MgHfN₂ (space group I4₁/amd); r2SCAN+SOC; intrinsic Seebeck coefficient at 600 K with DOS scattering: -835 μV/K; intrinsic Seebeck coefficient at 900 K with DOS scattering: -609 μV/K
B1 strontium telluride; r2SCAN+SOC; intrinsic Seebeck coefficient at 900 K with DOS scattering: -265 μV/K
MgZnSn₂As₄ (space group I4̄); HSE06+SOC; intrinsic Seebeck coefficient at 600 K with DOS scattering: -766 μV/K; intrinsic Seebeck coefficient at 900 K with DOS scattering: -502 μV/K
cubic cesium silver antimony chloride; r2SCAN+SOC; intrinsic Seebeck coefficient at 900 K with DOS scattering: -216 μV/K
BaAu₂O₄ (space group I4₁/a); r2SCAN+SOC (remark: The holes are so heavy that they may hop rather than move in bands, which the calculation assumes); intrinsic Seebeck coefficient at 900 K with DOS scattering: 96 μV/K
PrAgSn (space group P6₃mc); r2SCAN+SOC (remark: The undoped crystal's own electrons and holes change the coefficient by 10 μV/K or more up to 10²⁰ per cm³ at 300 K, up to 10²⁰ at 600 K and up to 10²⁰ at 900 K, and the second set's often at heavier doping and lower temperature too. Those values, of which some even have their sign reversed, hang on the overlap, and on giving electrons and holes the same relaxation time. r2SCAN can close a real gap. In the DFT code and without spin-orbit coupling, HSE06 gives these bands no gap); intrinsic Seebeck coefficient at 300 K with DOS scattering: 55 μV/K; intrinsic Seebeck coefficient at 600 K with DOS scattering: 67 μV/K; intrinsic Seebeck coefficient at 900 K with DOS scattering: 47 μV/K
copper zinc tin sulfide (space group Pmn2₁); HSE06+SOC; intrinsic Seebeck coefficient at 900 K with DOS scattering: -682 μV/K
Ba₅Sb₄ (space group Cmce); HSE06+SOC; intrinsic Seebeck coefficient at 600 K with DOS scattering: 539 μV/K; intrinsic Seebeck coefficient at 900 K with DOS scattering: 329 μV/K
RbCuO (space group I4/mmm); r2SCAN+SOC (remark: The undoped crystal's own electrons and holes change the coefficient by 10 μV/K or more up to 10¹⁸ per cm³ at 900 K, and the second set's often at heavier doping and lower temperature too. Those values hang on the gap, and on giving electrons and holes the same relaxation time. r2SCAN usually makes a gap too narrow; The holes are so heavy that they may hop rather than move in bands, which the calculation assumes); intrinsic Seebeck coefficient at 900 K with DOS scattering: -822 μV/K
Cu₃TaTe₂Se₂ (space group Cmm2); HSE06+SOC; intrinsic Seebeck coefficient at 900 K with DOS scattering: 912 μV/K
Rb₂Sn₂O₃ (space group R3̄m); HSE06+SOC; intrinsic Seebeck coefficient at 900 K with DOS scattering: 602 μV/K
Ga₇AlSb₈ (space group F4̄3m); HSE06+SOC; intrinsic Seebeck coefficient at 600 K with DOS scattering: -582 μV/K; intrinsic Seebeck coefficient at 900 K with DOS scattering: -353 μV/K
BaSr2Te3 (space group P-3m1); r2SCAN+SOC; intrinsic Seebeck coefficient at 900 K with DOS scattering: -270 μV/K
Tl₄O₃ (space group P2₁/m); r2SCAN+SOC (remark: The undoped crystal's own electrons and holes change the coefficient by 10 μV/K or more up to 10¹⁸ per cm³ at 900 K, and the second set's often at heavier doping and lower temperature too. Those values hang on the gap, and on giving electrons and holes the same relaxation time. r2SCAN usually makes a gap too narrow. HSE06 gives these bands a gap of 1.19 eV); intrinsic Seebeck coefficient at 600 K with DOS scattering: -713 μV/K; intrinsic Seebeck coefficient at 900 K with DOS scattering: -501 μV/K
CaPtP (space group Pmc2₁); r2SCAN+SOC (remark: The undoped crystal's own electrons and holes change the coefficient by 10 μV/K or more up to 10²⁰ per cm³ at 300 K, up to 10²⁰ at 600 K and up to 10²¹ at 900 K, and the second set's often at heavier doping and lower temperature too. Those values, of which some even have their sign reversed, hang on the overlap, and on giving electrons and holes the same relaxation time. r2SCAN can close a real gap. HSE06 gives these bands no gap); intrinsic Seebeck coefficient at 300 K with DOS scattering: 17 μV/K; intrinsic Seebeck coefficient at 600 K with DOS scattering: 19 μV/K; intrinsic Seebeck coefficient at 900 K with DOS scattering: 16 μV/K
bismuth(III) telluride (space group P3̄m1); r2SCAN+SOC (remark: The undoped crystal's own electrons and holes change the coefficient by 10 μV/K or more up to 10¹⁹ per cm³ at 300 K, up to 10²⁰ at 600 K and up to 10²⁰ at 900 K, and the second set's often at heavier doping and lower temperature too. Those values, of which some even have their sign reversed, hang on the gap, and on giving electrons and holes the same relaxation time. r2SCAN usually makes a gap too narrow. HSE06 gives these bands a gap of 0.11 eV); intrinsic Seebeck coefficient at 300 K with DOS scattering: -196 μV/K; intrinsic Seebeck coefficient at 600 K with DOS scattering: -136 μV/K; intrinsic Seebeck coefficient at 900 K with DOS scattering: -110 μV/K
BaAuSeF (space group Cmme); r2SCAN+SOC; intrinsic Seebeck coefficient at 900 K with DOS scattering: 293 μV/K
BiGeTe3 (space group P-31m); r2SCAN+SOC (remark: The undoped crystal's own electrons and holes change the coefficient by 10 μV/K or more up to 10¹⁸ per cm³ at 300 K, up to 10¹⁹ at 600 K and up to 10²⁰ at 900 K, and the second set's often at heavier doping and lower temperature too. Those values, of which some even have their sign reversed, hang on the gap, and on giving electrons and holes the same relaxation time. r2SCAN usually makes a gap too narrow. HSE06 gives these bands a gap of 0.08 eV); intrinsic Seebeck coefficient at 300 K with DOS scattering: -57 μV/K; intrinsic Seebeck coefficient at 600 K with DOS scattering: -51 μV/K; intrinsic Seebeck coefficient at 900 K with DOS scattering: -46 μV/K
Cs₂PdSb₂ (space group Cmcm); r2SCAN+SOC (remark: The undoped crystal's own electrons and holes change the coefficient by 10 μV/K or more up to 10¹⁹ per cm³ at 900 K, and the second set's often at heavier doping and lower temperature too. Those values, of which some even have their sign reversed, hang on the gap, and on giving electrons and holes the same relaxation time. HSE06 gives these bands a gap of 1.23 eV); intrinsic Seebeck coefficient at 600 K with DOS scattering: -654 μV/K; intrinsic Seebeck coefficient at 900 K with DOS scattering: -488 μV/K
silver metagermanate (space group Cmc2₁); r2SCAN+SOC (remark: The undoped crystal's own electrons and holes change the coefficient by 10 μV/K or more up to 10¹⁸ per cm³ at 300 K, up to 10²⁰ at 600 K and up to 10²⁰ at 900 K, and the second set's often at heavier doping and lower temperature too. Those values, of which some even have their sign reversed, hang on the gap, and on giving electrons and holes the same relaxation time. r2SCAN usually makes a gap too narrow. HSE06 gives these bands a gap of 1.18 eV); intrinsic Seebeck coefficient at 300 K with DOS scattering: -406 μV/K; intrinsic Seebeck coefficient at 600 K with DOS scattering: -219 μV/K; intrinsic Seebeck coefficient at 900 K with DOS scattering: -160 μV/K
tungsten aluminum boride (space group Cmcm); r2SCAN+SOC (remark: The undoped crystal's own electrons and holes change the coefficient by 10 μV/K or more up to 10²¹ per cm³ at 300 K, up to 10²¹ at 600 K and up to 10²¹ at 900 K, and the second set's often at heavier doping and lower temperature too. Those values, of which some even have their sign reversed, hang on the overlap, and on giving electrons and holes the same relaxation time. r2SCAN can close a real gap. HSE06 gives these bands no gap); intrinsic Seebeck coefficient at 300 K with DOS scattering: 7 μV/K; intrinsic Seebeck coefficient at 600 K with DOS scattering: 10 μV/K; intrinsic Seebeck coefficient at 900 K with DOS scattering: 9 μV/K
KPrTe₂ (space group R3̄m); r2SCAN+SOC; intrinsic Seebeck coefficient at 600 K with DOS scattering: 602 μV/K; intrinsic Seebeck coefficient at 900 K with DOS scattering: 307 μV/K
Ca2W3O8 (space group Cm); HSE06+SOC; intrinsic Seebeck coefficient at 900 K with DOS scattering: -33 μV/K
MgOs₃B₄ (space group Cmcm); HSE06+SOC; intrinsic Seebeck coefficient at 300 K with DOS scattering: -6 μV/K; intrinsic Seebeck coefficient at 600 K with DOS scattering: -9 μV/K; intrinsic Seebeck coefficient at 900 K with DOS scattering: -10 μV/K